Li4ON2 in Imm2, No. 44 by DFT (PBEsol) => volume of the conventional unit cell (28 atoms) 262.1 Å³
Li2CaSiO4 (lithium calcium orthosilicate) in I-42m, No. 121 by r2SCANh => conventional cell volume (16 atoms) 162.4 Å³, volume per atom 10.15 Å³
Sr3ZrTi2O9 in P-3m1, No. 164 by DFT (PBEsol) => volume of the unit cell 188.3 Å³, number of atoms in the cell 15
Ni8GeSi7 in Pm, No. 6 by PET-OMat-S (machine-learned potential) => cell volume V (16 atoms) 196.9 Å³
SnIr2Te2Se in P21, No. 4 by r2SCAN+rVV10 => unit-cell volume (Z = 2) 254.0 Å³, volume per atom 21.17 Å³
SrCaSn in Pnma by DFT (PBE) => unit-cell volume (12 atoms) 424.3 Å³
Ba4Sr3Ca2 in C2/m, No. 12 by r2SCAN meta-GGA => unit cell volume (18 atoms) 1025 Å³
NaCuHgHfO4 in Pbcm, No. 57 by HSE06 hybrid DFT => unit cell volume 484.5 Å³, number of formula units Z 4
InGaAl2P4 in P-42m, No. 111 by DFT-LDA => volume of the conventional unit cell (8 atoms) 169.0 Å³
Sc3VN4 in P63/mmc by r2SCAN meta-GGA => unit-cell volume (16 atoms) 168.6 Å³
BaCdAu2Ag in F222, No. 22 by MACE-MPA-0 (machine-learned potential) => conventional cell volume 517.7 Å³, number of formula units Z 4
L21 Pd2TiIn by HSE06 hybrid DFT => unit cell volume 263.7 Å³, number of atoms in the cell 16
LuCN2F in Cmcm, No. 63 by DFT-LDA => unit cell volume (20 atoms) 210.9 Å³
Sr2CoReO6 in P21/c, No. 14 by r2SCAN meta-GGA (remark: not the ground state) => unit cell volume (Z = 2) 244.1 Å³
Rb2Tl3PuO6 in C2/m, No. 12 by r2SCAN meta-GGA => unit cell volume (24 atoms) 488.9 Å³, volume per atom 20.37 Å³
LaAu3SiAl in P2/m, No. 10 by PET-OMat-S (machine-learned potential) => cell volume V (Z = 1) 119.2 Å³
CeNiGe3 in Fmm2, No. 42 by MACE-MPA-0 (machine-learned potential) => unit cell volume (Z = 4) 369.2 Å³, volume per atom 18.46 Å³
Ca3Rh2Zn3 in Cmcm, No. 63 by r2SCAN meta-GGA => unit cell volume (Z = 4) 673.6 Å³
AgAl5 in P-62m, No. 189 by DFT-LDA => volume of the unit cell 96.82 Å³, number of atoms in the cell 6, volume per atom 16.14 Å³
chalcopyrite silver thioaluminate by DFT (PBEsol) => unit cell volume 331.8 Å³, number of formula units Z 4
double perovskite strontium aluminum tantalate by HSE06 hybrid DFT => unit cell volume (40 atoms) 471.7 Å³
KAg3S2 in C2/m by r2SCAN+rVV10 => unit cell volume 519.1 Å³, number of formula units Z 4
ScRhPdSn in F-43m, No. 216 by r2SCAN meta-GGA => unit cell volume 271.2 Å³, number of atoms in the cell 16
TiCoIrAg in P4222, No. 93 by PET-OMat-S (machine-learned potential) => cell volume (16 atoms) 236.2 Å³
Y2GaAl5 in I4/mmm, No. 139 by r2SCAN meta-GGA => unit cell volume 304.6 Å³, number of atoms in the cell 16, volume per atom 19.04 Å³
NbMnFeAl in F-43m, No. 216 by DFT (PBEsol) => volume of the conventional unit cell 203.9 Å³, number of formula units Z 4, volume per atom 12.75 Å³
In3PAs2 in P3m1, No. 156 by DFT (PBE) => unit cell volume 340.3 Å³, number of formula units Z 2, volume per atom 28.35 Å³
Rb3BiO4 in R3c by r2SCAN meta-GGA => cell volume (hexagonal axes) 1062 Å³, number of atoms in the cell 48
CoNi3Cu4 in Fmm2, No. 42 by EAM (force field) => unit cell volume (32 atoms) 368.2 Å³
HfCrSi in P-62m, No. 189 by r2SCAN meta-GGA => volume of the conventional unit cell 140.1 Å³, number of atoms in the cell 9
LiNi2FeO4 in Pmm2, No. 25 by r2SCAN+U => cell volume V 71.76 Å³, number of atoms in the cell 8
BaLaPd2As2 in P-3m1, No. 164 by DFT (PBEsol) => unit cell volume (6 atoms) 140.9 Å³, volume per atom 23.48 Å³